Simulation summary

compound & symmetry & method & result \\
\hline
YScPd4Al2 & P-6m2 & r²SCAN & imaginary part of the interband dielectric function at 0.5 eV 93; imaginary part of the interband dielectric function at 0.75 eV 34; imaginary part of the interband dielectric function at 1 eV 21; imaginary part of the interband dielectric function at 1.25 eV 14; imaginary part of the interband dielectric function at 1.5 eV 10; imaginary part of the interband dielectric function at 2 eV 7.8 \\
Rh2TiGa & I4/mmm & r²SCAN & shear modulus 98.0 GPa; E-modulus 256 GPa; lateral contraction ratio ν 0.30; crystallographic density D$_x$ 9.57 g cm⁻³; bulk modulus of elasticity 218 GPa; elastic anisotropy (universal index) 0.42 \\